Tl2TeBr6 [P4/mnc, tetragonal], electrons as charge carriers
functional: HSE06 with spin–orbit coupling
Seebeck coefficient at 900 K (doping 1e+18 per cm³): -663 μV/K
Seebeck coefficient at 900 K (doping 1e+19 per cm³): -465 μV/K
Seebeck coefficient at 900 K (doping 1e+20 per cm³): -272 μV/K
Seebeck coefficient at 900 K (doping 1e+21 per cm³): -99 μV/K

Bi2Si2O7 [C2/m], holes
functional: HSE06 with spin–orbit coupling
Seebeck coefficient at 900 K (doping 1e+18 per cm³): 696 μV/K
Seebeck coefficient at 900 K (doping 1e+19 per cm³): 498 μV/K
Seebeck coefficient at 900 K (doping 1e+20 per cm³): 302 μV/K
Seebeck coefficient at 900 K (doping 1e+21 per cm³): 123 μV/K

GeAsP [P2_1, monoclinic], electrons as charge carriers
functional: HSE06 with spin–orbit coupling
Seebeck coefficient at 900 K (doping 1e+18 per cm³): -596 μV/K
Seebeck coefficient at 900 K (doping 1e+19 per cm³): -398 μV/K
Seebeck coefficient at 900 K (doping 1e+20 per cm³): -212 μV/K
Seebeck coefficient at 900 K (doping 1e+21 per cm³): -87 μV/K

orthorhombic MgGeN2 [Pna21], electrons
functional: HSE06 with spin–orbit coupling
Seebeck coefficient at 900 K (doping 1e+18 per cm³): -467 μV/K
Seebeck coefficient at 900 K (doping 1e+19 per cm³): -272 μV/K
Seebeck coefficient at 900 K (doping 1e+20 per cm³): -107 μV/K

AgCuZnGeTe4 [I-4, tetragonal], electrons as charge carriers
functional: r2SCAN with spin–orbit coupling
remark: The undoped crystal's own electrons and holes change the coefficient by 10 μV/K or more up to 10²⁰ per cm³ at 300 K, up to 10²⁰ at 600 K and up to 10²⁰ at 900 K, and the second set's often at heavier doping and lower temperature too. Those values hang on the overlap, and on giving electrons and holes the same relaxation time. r2SCAN can close a real gap. HSE06 gives these bands a gap of 0.19 eV
Seebeck coefficient at 900 K (doping 1e+18 per cm³): -9 μV/K
Seebeck coefficient at 900 K (doping 1e+19 per cm³): -12 μV/K
Seebeck coefficient at 900 K (doping 1e+20 per cm³): -42 μV/K
Seebeck coefficient at 900 K (doping 1e+21 per cm³): -71 μV/K

cubic Y2O3, hole transport
functional: r2SCAN with spin–orbit coupling
Seebeck coefficient at 900 K (doping 1e+18 per cm³): 844 μV/K
Seebeck coefficient at 900 K (doping 1e+19 per cm³): 646 μV/K
Seebeck coefficient at 900 K (doping 1e+20 per cm³): 448 μV/K
Seebeck coefficient at 900 K (doping 1e+21 per cm³): 249 μV/K

tetragonal LaOCl [P4/nmm, tetragonal], electrons as charge carriers
functional: HSE06 with spin–orbit coupling
Seebeck coefficient at 900 K (doping 1e+18 per cm³): -572 μV/K
Seebeck coefficient at 900 K (doping 1e+19 per cm³): -374 μV/K
Seebeck coefficient at 900 K (doping 1e+20 per cm³): -188 μV/K

Rh2WO6 [P42/mnm], electrons
functional: r2SCAN with spin–orbit coupling
remark: The undoped crystal's own electrons and holes change the coefficient by 10 μV/K or more up to 10¹⁹ per cm³ at 300 K, up to 10²⁰ at 600 K and up to 10²⁰ at 900 K, and the second set's often at heavier doping and lower temperature too. Those values hang on the gap, and on giving electrons and holes the same relaxation time. r2SCAN usually makes a gap too narrow. HSE06 gives these bands a gap of 1.21 eV
Seebeck coefficient at 900 K (doping 1e+18 per cm³): -70 μV/K
Seebeck coefficient at 900 K (doping 1e+19 per cm³): -72 μV/K
Seebeck coefficient at 900 K (doping 1e+20 per cm³): -88 μV/K
Seebeck coefficient at 900 K (doping 1e+21 per cm³): -128 μV/K

SrSiP2 [I-42d], electrons
functional: HSE06 with spin–orbit coupling
Seebeck coefficient at 900 K (doping 1e+18 per cm³): -752 μV/K
Seebeck coefficient at 900 K (doping 1e+19 per cm³): -554 μV/K
Seebeck coefficient at 900 K (doping 1e+20 per cm³): -357 μV/K
Seebeck coefficient at 900 K (doping 1e+21 per cm³): -168 μV/K

RbLaW2O8 [C2/m], electrons
functional: HSE06 with spin–orbit coupling
remark: The electrons are so heavy that they may hop rather than move in bands, which the calculation assumes
Seebeck coefficient at 900 K (doping 1e+18 per cm³): -804 μV/K
Seebeck coefficient at 900 K (doping 1e+19 per cm³): -606 μV/K
Seebeck coefficient at 900 K (doping 1e+20 per cm³): -408 μV/K
Seebeck coefficient at 900 K (doping 1e+21 per cm³): -210 μV/K

Y3AlO6 [R-3, rhombohedral], hole transport
functional: r2SCAN with spin–orbit coupling
Seebeck coefficient at 900 K (doping 1e+18 per cm³): 816 μV/K
Seebeck coefficient at 900 K (doping 1e+19 per cm³): 618 μV/K
Seebeck coefficient at 900 K (doping 1e+20 per cm³): 420 μV/K
Seebeck coefficient at 900 K (doping 1e+21 per cm³): 224 μV/K

K2MoO2S2 [C2/c, monoclinic], hole transport
functional: r2SCAN with spin–orbit coupling
Seebeck coefficient at 900 K (doping 1e+18 per cm³): 737 μV/K
Seebeck coefficient at 900 K (doping 1e+19 per cm³): 539 μV/K
Seebeck coefficient at 900 K (doping 1e+20 per cm³): 340 μV/K
Seebeck coefficient at 900 K (doping 1e+21 per cm³): 138 μV/K